First-principles data

crystal & symmetry & system & functional & remark & result \\
\hline
SnMnK2Cl6 & P-1 & - & r²SCAN+U+rVV10 & - & size of the spin moment per manganese atom with spin-orbit interaction included 4.47 μB \\
Ga6Pt4Ba & P-6m2 & - & r2SCAN & - & atomic volume 18 Å^3/atom \\
Li3SbTe4 & I-42m & - & r²SCAN+D3(BJ)-ATM & doubtful & average high-frequency dielectric constant 6.972; static refractive index n(0) averaged over directions 2.640 \\
Be2PN3 & Cmc21 & at 300 K & r2SCAN & - & cutoff frequency for 50% of the phonon heat transport in 100 nm grains 280 cm-1; cutoff frequency for 90% of the phonon heat transport in 100 nm grains 524 cm-1 \\
Ge–O glass (33.3 at.% Ge and 66.7 at.% O) & - & rhodium substituting for germanium (Rh_{Ge}), mean of the individual site values & r2SCAN & the same calculation in HSE06 failed its lab check; a learned potential made the glass & E(+1/0) - E_VBM 0.99 eV; acceptor ionization energy (0/-1) 2.66 eV; E(-1/-2) - E_VBM 4.17 eV \\
ZnCd3Se4 & P-43m & cadmium monovacancy (V_{Cd}), growth conditions most conducive to defect formation & r²SCAN+rVV10 with HSE06 band edges & further charges may be stable & E_form (E_F at midgap) 1.67 eV \\
Ti8W & I4/mmm & - & PET-OMAD-S (machine-learned potential) & - & frequency of the lowest Γ-point optical mode (negative values denote imaginary frequencies) -96.12 cm-1 \\
NpInTlCl6 & P42nm & - & r²SCAN+rVV10 shifted to the HSE06 gap & - & refractive index extrapolated to infinite wavelength 1.90; electronic part of the relative permittivity (ε_el) 3.60; n(589 nm) 2.07; birefringence in the long-wavelength limit 0.029; birefringence at a wavelength of 589 nm 0.049; direct absorption onset at α = 1 μm⁻¹ 2.21 eV \\
monoclinic ZrO2 & P21/c & Ta on Zr's site next to interstitial O & HSE06 & Ta_Zr–O_i(-2) is lower with its parts further apart & E_b ((Ta_{Zr}–O_{i}) (q = -2) from Ta_{Zr} (q = 0) + O_{i} (q = -2), energy released on pairing) 0.07 eV \\
SnCo2Y2C & Immm & - & r2SCAN & - & free-carrier plasma frequency 3.23 eV; rms Fermi velocity ⟨v_F²⟩^(1/2) 3.49 ×10⁵ m/s; electrical resistivity times electron MFP 18.0 ×10⁻¹⁶ Ω m²; lowest Drude plasma frequency 2.77 eV; Drude plasma energy (maximum over directions) 3.82 eV; electrical resistivity times electron mean free path (ρ·λ) for transport along the best axis 14.4 ×10⁻¹⁶ Ω m² \\
TiN(100)/AcOCl(001) interface & - & - & r²SCAN+rVV10 with HSE06 band edges & this method failed a lab check: a barrier's change between two metals on one substrate & n-SBH 0.712 eV; p-SBH 4.98 eV \\
YNiSi3 & Cmmm & - & r2SCAN & In frozen waves, with the same functional and other k-points, the mode nearest to the one at 66 cm⁻¹ lies at 78, so that frequency is doubtful & pressure coefficient of the highest-frequency mode 4.6 cm-1/GPa; mode Grüneisen parameter γ(ω_max) 1.21; minimum of −∂ln ω_i/∂ln V over modes with ω_i ≥ 50 cm-1 0.9; B_0 126 GPa \\